Simulation summary

Ti2Te3 [Cm] by PBEsol (remark: the magnetic order is undecided) → magnetic moment 0.03 μB per atom
titanium tantalum chromium boride Ti$_{4}$TaCrB$_{4}$ [P3m1] by HSE06 → magnetic moment 0.31 μB per atom
Ca₄Dy₂NiAl₂O₁₁ [Immm] by r²SCAN (remark: 4f moments left out) → magnetic moment 0.00 μB per atom
nickel palladium sulfide Ni$_{3}$Pd$_{3}$S$_{8}$ [R-3m] by r²SCAN → magnetic moment 0.04 μB per atom
zinc iron scandium oxide Zn$_{2}$FeScO$_{5}$ [P6$_{3}$/mmc] by r2SCAN+U → magnetic moment 0.00 μB per atom
neptunium sulfide NpS [Fm-3m], +0.8% biaxial strain in the (001) plane by r²SCAN → magnetic moment 2.12 μB per atom
Mn$_{3}$TeO$_{6}$ [R-3] by r2SCAN+U → magnetic moment 0.00 μB per atom
tin vanadium sulfide SnV$_{2}$S$_{6}$ [C2/m], spins alternating (010) planes by rev-vdW-DF2 → magnetic moment 0.00 μB per atom
indium manganese gallium fluoride InMnGaF$_{6}$ [P312] by MS2 → magnetic moment 0.56 μB per atom
RbLi₆NpO₆ [R3̄m, no. 166] by r2SCAN+U → magnetic moment 0.14 μB per atom
HfAsS [Immm] by r²SCAN → magnetic moment 0.00 μB per atom
copper platinum oxide CuPtO$_{4}$ [P2$_{1}$/c] by r2SCAN+U → magnetic moment 0.49 μB per atom
Pu2F5 [Ibam] by r2SCAN+U → magnetic moment 0.00 μB per atom
Na4Sr2SiAs4 [Cc] by HSE06 → magnetic moment 0.00 μB per atom
lithium vanadium molybdenum nitride LiV$_{2}$Mo$_{4}$N$_{8}$ [Pbam] by r²SCAN → magnetic moment 0.00 μB per atom
CrLi$_{2}$OF$_{5}$ [Cm] by HSE06 → magnetic moment 0.11 μB per atom
Sc3AuGa3 [Imm2] by r²SCAN → magnetic moment 0.08 μB per atom
gallium titanium oxide Ga$_{4}$TiO$_{8}$ [C2/m] by r²SCAN → magnetic moment 0.00 μB per atom
Fe-Pd compound FePd$_{2}$ [P-3m1] by r²SCAN → magnetic moment 1.27 μB per atom
GdBa$_{2}$O$_{3}$Br [P4/nmm] by r²SCAN → magnetic moment 0.00 μB per atom
BaB2C5 [Amm2] by r2SCAN+rVV10 → magnetic moment 0.00 μB per atom
cesium iron chromium oxide CsFeCr$_{2}$O$_{8}$ [P-3] by r2SCAN+U → magnetic moment 0.00 μB per atom
cobalt fluoride CoF$_{3}$ [I4/mcm] by r2SCAN+U → magnetic moment 0.00 μB per atom
Sc3Mg5 [Im-3m] by r²SCAN → magnetic moment 0.00 μB per atom
CrMg$_{4}$STe$_{4}$ [I-4] by r²SCAN → magnetic moment 0.40 μB per atom
Ti-Fe-Ag compound Ti$_{5}$Fe$_{4}$Ag [P4/mmm] by r²SCAN → magnetic moment 0.00 μB per atom
titanium vanadium nitride TiV$_{2}$N$_{3}$ [P-3m1] by r²SCAN → magnetic moment 0.00 μB per atom
V3MnNi8 [Fmmm] by r²SCAN → magnetic moment 0.00 μB per atom
V-Fe-Co compound V$_{2}$FeCo [P4/mmm] by BLYP+SOC → magnetic moment 0.63 μB per atom
Co-Pd-In compound CoPd$_{4}$In$_{3}$ [P2/m] by HSE12 → magnetic moment 0.00 μB per atom
SbAsTeSe$_{2}$ [R3m] by r2SCAN+rVV10 → magnetic moment 0.00 μB per atom
sodium protactinium plutonium selenide Na$_{2}$Pa$_{2}$PuSe$_{6}$ [C2/m] by r2SCAN+rVV10 → magnetic moment 0.73 μB per atom